crystal	space group	theory	volume [Å³ per atom]
CaScTaCu2	I-4m2	rSCAN	20.2